{"formula": "LaCo2As2", "sg": "I4/mmm, No. 139", "xc": "GGA-PBEsol", "electron phonon coupling lambda (carriers by spin, minority)": 0.81, "transport electron phonon coupling (carriers by spin, minority)": 0.48}
{"formula": "Sc2Zr2N3", "sg": "C2/m, No. 12", "xc": "r²SCAN", "electron phonon coupling lambda": 0.32, "three lowest branches share of lambda [%]": 26, "superconducting temperature [K]": 0.00, "superconducting temperature anisotropic [K]": 0.15, "Sommerfeld coefficient with phonon enhancement [mJ/(K² mol of formula units)]": 6.4, "states of both spins at Fermi level [per eV per atom]": 0.30}
{"formula": "Ba3Ir4Sn4", "sg": "I-43m", "xc": "r²SCAN", "electron phonon coupling lambda": 0.47, "three lowest branches share of lambda [%]": 16, "superconducting temperature [K]": 0.55, "superconducting temperature anisotropic [K]": 0.61, "superconducting temperature by McMillan's formula [K]": 0.64, "superconducting temperature by Allen and Dynes formula [K]": 0.65}
{"formula": "B2 PdCu", "sg": "Pm-3m", "xc": "r²SCAN", "electron phonon coupling lambda": 0.10, "three lowest branches share of lambda [%]": 72, "superconducting temperature [K]": 0.00, "superconducting temperature anisotropic [K]": 0.00, "Sommerfeld coefficient with phonon enhancement [mJ/(K² mol of formula units)]": 3.4, "states of both spins at Fermi level [per eV per atom]": 0.65}
{"formula": "Zr2Cu", "sg": "I4/mmm", "xc": "r²SCAN", "electron phonon coupling lambda": 0.49, "three lowest branches share of lambda [%]": 65, "superconducting temperature [K]": 0.59, "superconducting temperature anisotropic [K]": 0.93, "superconducting temperature by McMillan's formula [K]": 0.72, "superconducting temperature by Allen and Dynes formula [K]": 0.74, "experimental value": "superconducting temperature 1 K"}
{"formula": "CaNiGe2", "sg": "Cmcm, No. 63", "xc": "r²SCAN", "electron phonon coupling lambda": 0.43, "three lowest branches share of lambda [%]": 35, "superconducting temperature [K]": 0.44, "superconducting temperature anisotropic [K]": 0.64, "superconducting temperature by McMillan's formula [K]": 0.52, "superconducting temperature by Allen and Dynes formula [K]": 0.52}
{"formula": "Sc4C2SbSe", "sg": "P-6m2, No. 187", "xc": "PBEsol with spin–orbit coupling", "electron phonon coupling lambda": 0.35, "three lowest branches share of lambda [%]": 74, "superconducting temperature [K]": 0.00, "superconducting temperature anisotropic [K]": 1.8, "Sommerfeld coefficient with phonon enhancement [mJ/(K² mol of formula units)]": 6.0, "states of both spins at Fermi level [per eV per atom]": 0.23}
{"formula": "La2O", "sg": "P4/mmm", "xc": "r²SCAN", "electron phonon coupling lambda": 1.45, "three lowest branches share of lambda [%]": 61, "superconducting temperature [K]": 12, "superconducting temperature anisotropic [K]": 12, "superconducting temperature by McMillan's formula [K]": 11, "superconducting temperature by Allen and Dynes formula [K]": 13}
{"formula": "Zr10Ge6C", "sg": "P-31m, No. 162", "xc": "r²SCAN", "electron phonon coupling lambda": 0.37, "three lowest branches share of lambda [%]": 17, "superconducting temperature [K]": 0.16, "superconducting temperature anisotropic [K]": 0.17, "superconducting temperature by McMillan's formula [K]": 0.18, "superconducting temperature by Allen and Dynes formula [K]": 0.18}
{"formula": "Sc3Zr5N8", "sg": "R-3m, No. 166", "xc": "r²SCAN", "electron phonon coupling lambda": 0.61, "three lowest branches share of lambda [%]": 9, "superconducting temperature [K]": 6.3, "superconducting temperature anisotropic [K]": 6.7, "superconducting temperature by McMillan's formula [K]": 7.0, "superconducting temperature by Allen and Dynes formula [K]": 7.2}
{"formula": "Mg4AuIn2", "sg": "I4/mmm, No. 139", "xc": "r²SCAN", "electron phonon coupling lambda": 0.34, "three lowest branches share of lambda [%]": 25, "superconducting temperature [K]": 0.00, "superconducting temperature anisotropic [K]": 0.00, "Sommerfeld coefficient with phonon enhancement [mJ/(K² mol of formula units)]": 6.6, "states of both spins at Fermi level [per eV per atom]": 0.30}
{"formula": "Ta2Co", "sg": "I4/mcm, No. 140", "xc": "PBEsol with spin–orbit coupling", "electron phonon coupling lambda": 0.48, "three lowest branches share of lambda [%]": 29, "superconducting temperature [K]": 0.89, "superconducting temperature anisotropic [K]": 1.0, "superconducting temperature by McMillan's formula [K]": 1.0, "superconducting temperature by Allen and Dynes formula [K]": 1.0, "experimental value": "superconducting temperature 0.82 K (C16)"}
{"formula": "Mg17Al12", "sg": "I-43m", "xc": "r²SCAN", "electron phonon coupling lambda": 0.30, "three lowest branches share of lambda [%]": 12, "superconducting temperature [K]": 0.00, "superconducting temperature anisotropic [K]": 0.00, "Sommerfeld coefficient with phonon enhancement [mJ/(K² mol of formula units)]": 29, "states of both spins at Fermi level [per eV per atom]": 0.33}
{"formula": "La3TiSb5", "sg": "P63/mcm, No. 193", "xc": "r²SCAN", "electron phonon coupling lambda": 0.36, "three lowest branches share of lambda [%]": 10, "superconducting temperature [K]": 0.00, "superconducting temperature anisotropic [K]": 0.24, "Sommerfeld coefficient with phonon enhancement [mJ/(K² mol of formula units)]": 10, "states of both spins at Fermi level [per eV per atom]": 0.36}
{"formula": "AlB2-type holmium diboride", "xc": "r²SCAN", "electron phonon coupling lambda": 0.43, "three lowest branches share of lambda [%]": 46, "superconducting temperature without 4f moments [K]": 0.92, "superconducting temperature anisotropic without 4f moments [K]": 1.1, "superconducting temperature by McMillan's formula without 4f moments [K]": 1.2, "superconducting temperature by Allen and Dynes formula without 4f moments [K]": 1.2}
{"formula": "hafnium silicon selenide", "sg": "P4/nmm, No. 129", "xc": "r²SCAN", "electron phonon coupling lambda": 0.18, "three lowest branches share of lambda [%]": 30, "superconducting temperature [K]": 0.00, "superconducting temperature anisotropic [K]": 0.00, "Sommerfeld coefficient with phonon enhancement [mJ/(K² mol of formula units)]": 1.3, "states of both spins at Fermi level [per eV per atom]": 0.16}
{"formula": "NiAs-type AlP", "sg": "P63/mmc", "xc": "r²SCAN", "electron phonon coupling lambda": 0.28, "three lowest branches share of lambda [%]": 35, "superconducting temperature [K]": 0.00, "superconducting temperature anisotropic [K]": 0.00, "Sommerfeld coefficient with phonon enhancement [mJ/(K² mol of formula units)]": 0.52, "states of both spins at Fermi level [per eV per atom]": 0.09}
{"formula": "TaW7", "sg": "Im-3m, No. 229", "xc": "r²SCAN", "electron phonon coupling lambda": 0.20, "three lowest branches share of lambda [%]": 14, "superconducting temperature [K]": 0.00, "superconducting temperature anisotropic [K]": 0.00, "Sommerfeld coefficient with phonon enhancement [mJ/(K² mol of formula units)]": 7.7, "states of both spins at Fermi level [per eV per atom]": 0.34}
{"formula": "Li3Hg", "sg": "Fm-3m, No. 225", "xc": "PBEsol with spin–orbit coupling", "electron phonon coupling lambda": 0.73, "three lowest branches share of lambda [%]": 67, "superconducting temperature [K]": 2.0, "superconducting temperature anisotropic [K]": 2.2, "superconducting temperature by McMillan's formula [K]": 2.6, "superconducting temperature by Allen and Dynes formula [K]": 2.7}
{"formula": "Ti3C2O", "sg": "C2/m, No. 12", "xc": "r²SCAN", "electron phonon coupling lambda": 0.38, "three lowest branches share of lambda [%]": 12, "superconducting temperature [K]": 0.54, "superconducting temperature anisotropic [K]": 0.71, "superconducting temperature by McMillan's formula [K]": 0.63, "superconducting temperature by Allen and Dynes formula [K]": 0.64}
{"formula": "zirconium diarsenide", "sg": "Pnma, No. 62", "xc": "r²SCAN", "electron phonon coupling lambda": 0.15, "three lowest branches share of lambda [%]": 10, "superconducting temperature [K]": 0.00, "superconducting temperature anisotropic [K]": 0.00, "Sommerfeld coefficient with phonon enhancement [mJ/(K² mol of formula units)]": 0.94, "states of both spins at Fermi level [per eV per atom]": 0.12}
{"formula": "DyNi4As2", "sg": "P42/mnm, No. 136", "xc": "r²SCAN", "electron phonon coupling lambda": 0.26, "three lowest branches share of lambda [%]": 11, "superconducting temperature without 4f moments [K]": 0.00, "superconducting temperature anisotropic without 4f moments [K]": 0.00, "Sommerfeld coefficient with phonon enhancement [mJ/(K² mol of formula units)]": 13, "states of both spins at Fermi level [per eV per atom]": 0.63}
{"formula": "TmRuGe", "sg": "Pnma", "xc": "r²SCAN", "electron phonon coupling lambda": 0.60, "three lowest branches share of lambda [%]": 17, "superconducting temperature without 4f moments [K]": 2.3, "superconducting temperature anisotropic without 4f moments [K]": 2.4, "superconducting temperature by McMillan's formula without 4f moments [K]": 2.5, "superconducting temperature by Allen and Dynes formula without 4f moments [K]": 2.6}
{"formula": "BaSrPdAg", "sg": "Amm2, No. 38", "xc": "r²SCAN", "electron phonon coupling lambda": 0.19, "three lowest branches share of lambda [%]": 40, "superconducting temperature [K]": 0.00, "superconducting temperature anisotropic [K]": 0.00, "Sommerfeld coefficient with phonon enhancement [mJ/(K² mol of formula units)]": 5.0, "states of both spins at Fermi level [per eV per atom]": 0.44}